Crystal, Space group, Case, Method, Remark, ΔE_sub [eV]
Hf₄Zr₃C₇, "Cm, monoclinic", "Si_C center (site 4 of 7), 1 of 21 replaced", PET-OMAD-S (machine-learned potential), -, 2.36
ordered CaSn₀.₇₅Ge₀.₂₅N₂, "R3̄m, rhombohedral", "In_Sn center, 1 of 6 replaced", PET-OMat-S (machine-learned potential), -, 0.89
Ag₂GeSeTe₂, "Cm, monoclinic", "Pb_Ge center, 1 of 6 replaced", mBEEF, doubtful: it includes the strain energy of another functional's geometry, 0.12
Ti₂Al₂Hf₂C₅, "R3̄m, rhombohedral", "O_C center (5-fold site), 1 of 15 replaced", DFT (r2SCAN), -, -3.81
ordered SnMoS₃.₅Te₀.₅, "Cm, monoclinic", "Se_S center (site 4 of 5), 1 of 28 replaced", r2SCAN-L, doubtful: it includes the strain energy of another functional's geometry, 0.29
Ga₆P₂AsSb₃, "P3m1, trigonal", "Se_Sb center (site 2 of 3), 1 of 9 replaced", TPSS, doubtful: it includes the strain energy of another functional's geometry, -0.47
ordered In₀.₅Al₀.₅P₀.₇₅As₀.₂₅, "Fmm2, orthorhombic", "Sn_As center, 1 of 4 replaced", hybrid DFT (HSE06), -, 2.47
Ti2Rh2CoCuAl2, P-4m2, "Ni substituting for Co, 1 in 4", DFT-PBEsol, -, 0.08
Ba2BiNbO6, I4/m, "Ti substituting for Nb, 1 in 4", rVV10, doubtful: it includes the strain energy of another functional's geometry, 0.37
Y₃Sc₅N₈, "Cm, monoclinic", "As_N center (site 4 of 8), 1 of 16 replaced", DFT-PBEsol, -, 4.01
chalcopyrite LiAlTe₂, -, "Cd_Al center, 1 of 16 replaced", PBEsol+D3, doubtful: it includes the strain energy of another functional's geometry, 1.47
BaNbO₃, "P6₃/mmc, hexagonal", "Sb_Nb center, 1 of 8 replaced", r2SCAN+D3(BJ), -, 4.69
Y2TeSe, R3m, "Br substituting for Se, 1 in 7", DFT-PBEsol, -, 1.76
tetradymite-type Bi₂Te₂Se, "R3̄m, rhombohedral", "I_Se center, 1 of 7 replaced", PET-MAD-S 1.6+D3(BJ) (machine-learned potential), -, 0.13
β-BeO, -, "Rh_Be center, 1 of 16 replaced", hybrid DFT (HSE06), -, 8.18
TaZn₃, "P4/mmm, tetragonal", "Cu_Zn center (next to 4 Ta and 8 Zn), 1 of 24 replaced", BEEF-vdW, doubtful: it includes the strain energy of another functional's geometry, -0.24
MoMnFeGa, F-43m, "Sn substituting for Ga, 1 in 8", hybrid DFT (HSE06), doubtful: it includes the strain energy of another functional's geometry, 1.31
LaRh₂P₂, "Fmmm, orthorhombic", "As_P center (4-fold site), 1 of 12 replaced", hybrid DFT (HSE06), -, 0.65
Zr₅Fe₂Pd, "I4/mcm, tetragonal", "Mo_Fe center, 1 of 8 replaced", DFT (r2SCAN), -, 0.41
Ca₂MgZn₄Al₃, "C222, orthorhombic", "Ni_Al center (5-fold site), 1 of 9 replaced", DFT (r2SCAN), doubtful: it includes the strain energy of another functional's geometry, 0.57
HfZrTaSe₆, "P3m1, trigonal", "P_Se center (site 2 of 6), 1 of 24 replaced", PET-OMat-S (machine-learned potential), doubtful: it includes the strain energy of another functional's geometry, 1.74
NbMoSn4, I4/mcm, "Pb substituting for Sn, 1 in 16", optB88-vdW, doubtful: it includes the strain energy of another functional's geometry, 0.57
HfFePdAl, "I4̄m2, tetragonal", "Pb_Al center, 1 of 8 replaced", MS1, doubtful: it includes the strain energy of another functional's geometry, 1.62
Ni6Sn7Bi, Pm, "Pb substituting for Sn (site 5 of 7), 1 in 14", DFT-PBEsol, -, 0.69
CaMg₂Y₃, "P4/mmm, tetragonal", "Cd_Mg center, 1 of 8 replaced", DFT-PBEsol, -, -0.50
ordered Hf₀.₂₅Zr₀.₅Ti₀.₂₅S₂, "P1, triclinic", "Br_S center (site 8 of 8), 1 of 16 replaced", r2SCAN+rVV10, doubtful: it includes the strain energy of another functional's geometry, 0.17
Nb₅Mo, "P4/mmm, tetragonal", "Mn_Nb center (site 1 of 3), 1 of 20 replaced", r2SCAN+rVV10, -, 0.36
thortveitite-type Y₂Si₂O₇, -, "Ru_Si center, 1 of 6 replaced", MS1, doubtful: it includes the strain energy of another functional's geometry, 7.69
Mg₂ScBiO₆, "R3, rhombohedral", "Y_Sc center, 1 of 7 replaced", DFT (LDA), doubtful: it includes the strain energy of another functional's geometry, 0.10
D022 VAl₃, "I4/mmm, tetragonal", "Re_V center, 1 of 9 replaced", vdW-DF2, -, 0.43
LaCu₂Sb₂, "Cmme, orthorhombic", "Pb_Sb center (4-fold site), 1 of 12 replaced", PET-OMat-S (machine-learned potential), -, 0.30
orthorhombic GeSe, -, "Sn_Se center, 1 of 16 replaced", DFT (r2SCAN), doubtful: it includes the strain energy of another functional's geometry, 2.13